First-principles data

When Hf$_{6}$PtAs$_{2}$ (P-62m) is calculated with DFT-r2SCAN, the electrons per atom (filled shells, As 4p) is 3.7 and the band centre from the Fermi level (filled shells, As 4p) is -4.23 eV.
We ran DFT-r2SCAN on YRhAu2 (I4/mmm) and found that its unscreened plasma energy of free electrons is 3.69 eV, its least unscreened plasma energy over polarisations is 3.35 eV, its lowest plasmon is 7.53 eV, its sunlight absorbed by an opaque piece is 45 %, its daylight through a 10 nm film is 20 % and its width of hyperbolic range is 0.00 eV.
When K$_{2}$YCrSe$_{4}$ (P2/m) is calculated with r2SCAN+rVV10, the volume is 26.0 Å³ per atom.
We ran DFT-r2SCAN on Hf$_{2}$V$_{3}$Cr (R-3m) and found that its electrons per atom (filled shells, Hf 5d) is 3.1, its band centre from the Fermi level (filled shells, Hf 5d) is -1.36 eV, its electrons per atom (filled shells, V 3d) is 3.9, its band centre from the Fermi level (filled shells, V 3d) is -1.27 eV, its electrons per atom (filled shells, Cr 3d) is 5.1 and its band centre from the Fermi level (filled shells, Cr 3d) is -1.55 eV.
We ran DFT-r2SCAN on the Ti$_{2}$Fe$_{2}$RhIrAl$_{2}$(101) surface (P-4m2) (top layer 2 Ti, then RhIr) and found that its work function is 3.36 eV.
We ran DFT-r2SCAN on V$_{2}$MoFe (P4/mmm) and found that its reflectance (450 nm) is 57 %, its reflectance (550 nm) is 59 %, its reflectance (633 nm) is 58 % and its reflectance (650 nm) is 59 %.
When the MgPbF$_{6}$(11-20) surface (R-3) (thickness t = 8.0 Å) is calculated with HSE12, the surface electron affinity is 5.98 eV.
We ran DFT-r2SCAN on Pd2CuP (Pnma) and found that its absorption of a small sphere in water (400 to 700 nm) is 19 μm²/μm³ and its absorption of a small sphere in water (700 to 1350 nm) is 6.2 μm²/μm³.
We ran HISS on RbIrS$_{2}$ (R3m) and found that its calculated band gap is 2.93 eV.
When the La$_{2}$RhSn$_{4}$(110) surface (Amm2) (thickness t = 6.5 Å) is calculated with BEEF-vdW (remark: doubtful: it includes the strain energy of another functional's geometry), the surface energy is 0.76 J/m².
We ran r2SCAN+rVV10 on SrBi$_{2}$Mo$_{4}$O$_{16}$ (C2/c) and found that its calculated band gap is 3.02 eV.
When SrThAs$_{2}$ (R-3m) is calculated with r2SCAN+rVV10, the nearest neighbours (Th–As) is 2.99 Å and the nearest neighbours (Sr–As) is 3.18 Å.